formula; symmetry; system; method; remark; result
amorphous Sb30Ge9Se61; -; -; r2SCAN+rVV10; "a learned potential made the glass; its conductivities tend to be high"; "κ_min (Cahill-Pohl, 300 K) 0.26 W/(m K); Cahill minimum lattice thermal conductivity κ_min at high temperature 0.27 W/(m K); longitudinal sound velocity 2.27 km s⁻¹; transverse acoustic velocity 1.22 km s⁻¹"
LaMn₂SbAs; Cmcm; -; PBEsol; -; lowest optical-branch frequency at the BZ center (negative for an imaginary mode) 78.61 cm-1
tetragonal SrZrO3; I4/mcm; Al on Zr's site; r2SCAN with HSE06 band edges; The perfect crystal gains by a distortion that a defect or a carrier set off in another calculation, so it is probably unstable at 0 K, and these numbers are for the undistorted form; "(2+/+) double donor level above the valence band 0.92 eV; (2+/+) double donor level below the conduction band 4.30 eV; (0/−) acceptor level above the valence band 1.21 eV; (0/−) acceptor level below the conduction band 4.02 eV"
SrRh6GeSb3; P-6m2; -; r2SCAN; -; calculated E_gap 0.00 eV
RuAgF₆; P3̄1c; at 5 GPa; B1WC; -; largest on-site spin moment 2.136 μ_B
Sn2Te3; Pnma; -; r2SCAN+rVV10; -; "density of states effective mass for electrons 1.8 m₀; conduction band effective density of states Nc at room temperature 5.9e+19 cm^-3; gap to the next-higher conduction band 0.00 eV; hole effective mass 0.27 m₀; hole DOS effective mass 0.69 m₀; effective density of states at the valence band edge at room temperature 1.4e+19 cm^-3"
Ga₂SbP; I4̄2d; -; HSE06; -; calculated E_gap 1.60 eV
Sr₂YPdO₆; P2₁/c; -; HSE06; -; "maximum absolute site-projected moment within Pd spheres 0.37 μ_B; maximum absolute site-projected moment within O spheres 0.11 μ_B"
GdPtSi; I41md; -; r2SCAN; -; "Gd 5d projected DOS at the Fermi level (states/eV per Gd atom) 0.62; Gd 4f projected DOS at the Fermi level (states/eV per Gd atom) 0.038; Pt 5d projected DOS at the Fermi level (states/eV per Pt atom) 0.23; Si 3p projected DOS at the Fermi level (states/eV per Si atom) 0.48"
Ge₃N₄; Cmcm; -; HSE06; -; calculated E_gap 0.65 eV
AgHgBrF2; P21/m; -; r2SCAN+rVV10; -; "energy above the convex hull 52 meV atom⁻¹; cohesive energy (E_coh) 2.55 eV atom⁻¹; volumetric mass density 7.51 g/cm^3; formation energy per atom including spin-orbit coupling -1.109 eV atom⁻¹"
Hf–a-SiO₂ interface; -; -; r2SCAN with HSE06 band edges; "a learned potential made the glass; doubtful"; hole injection barrier 5.53 eV
Ta₃MnRu₄; Pmmm; -; r2SCAN; -; "nearest-neighbour bond length d(Ta–Ru) 2.63 Å; nearest-neighbour bond length d(Mn–Ru) 2.71 Å"
Ag₂NOF₇; P1; element: O, hole: whole; r2SCAN, with a whole hole; -; "first inflection point of the O K-edge with a full core hole 534.7 eV; O K-edge first-peak energy with a full core hole 535.1 eV; absorption cross-section at the first O K-edge peak with a full core hole 5.824 Mb; photon energy of the most intense O 1s NEXAFS resonance with a full core hole 535.1 eV"
Mg₂RhH₅; P4/nmm; -; r2SCAN; -; volumetric mass density 3.65 g/cm^3
MnCoAs(111); F4̄3m; -; r2SCAN; -; γ_surf 1.52 J/m²
Zn₉Ni₂Au; P4/mmm; -; r2SCAN; -; calculated E_gap 0.00 eV
Sc₄Ru₃Au; P4/mmm; recoil-free γ-ray resonance absorption by ruthenium-99; r2SCAN; -; average isomer shift relative to Ru metal -0.13 mm/s
AgAlO2; P63/mmc; Al vacancy; r2SCAN with HSE06 band edges; further charges may be stable; emission FWHM at room temperature for electron capture in charge state -2 0.37 eV
SrLa₃Ge₈; P4̄m2; -; r2SCAN; -; "elastic stiffness C11 84.0 GPa; elastic stiffness C12 37.1 GPa; elastic stiffness C13 63.1 GPa; elastic stiffness C33 62.0 GPa; elastic stiffness C44 15.6 GPa; elastic stiffness C66 31.9 GPa"
InAlN₂; Pna2₁; -; r2SCAN; -; "mean αL (100 K) 0.6 10⁻⁶/K; mean αL (200 K) 2.2 10⁻⁶/K; mean αL (300 K) 3.6 10⁻⁶/K; mean αL (400 K) 4.5 10⁻⁶/K; mean αL (500 K) 5.0 10⁻⁶/K; mean αL (700 K) 5.5 10⁻⁶/K"
Tl3PmSm2S6; C2/m; -; r2SCAN+rVV10 shifted to the HSE06 gap; -; "n (E ∥ b, λ = 589 nm) 2.76; RI at 589 nm (along a) 2.76; refractive index along c* at a wavelength of 589 nm 2.82"
ZnBeTe₂; Pmn2₁; Li on the Zn site, in the growth that favours it most; r2SCAN+rVV10 with HSE06 band edges; -; formation energy (EF = Eg/2) -0.41 eV
BiInS3; Pnma; (103) surface, ending in S over 3 S, from the bulk band edges; r2SCAN+rVV10; -; E_vac − E_CBM 4.88 eV